{"formula": "CoNi14Ga", "sg": "Amm2", "xc": "DFT (r2SCAN)", "energy above the hull (EAH) [meV per atom]": 42, "cohesive energy [eV atom⁻¹]": 4.57, "N(EF) [per eV per atom]": 1.11, "unenhanced Sommerfeld coefficient γ [mJ/(mol K²)]": 41.9, "crystal density [g cm⁻³]": 9.23}
{"formula": "Sc₂Mn₃Ni intermetallic", "sg": "P6₃/mmc", "xc": "DFT (r2SCAN)", "energy above the hull (EAH) [meV per atom]": 27, "cohesive energy [eV atom⁻¹]": 3.95, "N(EF) [per eV per atom]": 0.82, "unenhanced Sommerfeld coefficient γ [mJ/(mol K²)]": 11.64, "crystal density [g cm⁻³]": 5.47}